r2SCAN predicts that the Rh-Cu-Zn compound Rh6CuZn5 [Immm, No. 71] has an E_hull of 30 meV per atom, a cohesive energy (E_coh) of 3.99 eV per atom, a DOS at the Fermi level of 0.82 per eV per atom, an unrenormalized Sommerfeld coefficient γ0 of 23.2 mJ/(mol K²) and a ρ of 10.56 g/cm3.
r2SCAN gives the Sc-Mn-Rh compound Sc4MnRh5 [P4/mmm, No. 123] an E_hull of 20 meV per atom, a cohesive energy (E_coh) of 5.61 eV per atom, a DOS at the Fermi level of 0.24 per eV per atom, an unrenormalized Sommerfeld coefficient γ0 of 5.6 mJ/(mol K²) and a ρ of 7.76 g/cm3.
r2SCAN predicts that FeCo2PdN (iron cobalt palladium nitride) [P4/mmm, No. 123] has an E_hull of 10 meV per atom, a cohesive energy (E_coh) of 4.70 eV per atom, a DOS at the Fermi level of 0.56 per eV per atom, an unrenormalized Sommerfeld coefficient γ0 of 6.65 mJ/(mol K²) and a ρ of 8.85 g/cm3.
r2SCAN gives Pt2NiGe (platinum nickel germanide) [Fmmm, No. 69] an E_hull of 16 meV per atom, a cohesive energy (E_coh) of 5.29 eV per atom, a DOS at the Fermi level of 0.25 per eV per atom, an unrenormalized Sommerfeld coefficient γ0 of 2.36 mJ/(mol K²), a ρ of 15.6 g/cm3 and a SOC-corrected formation energy of -0.294 eV per atom.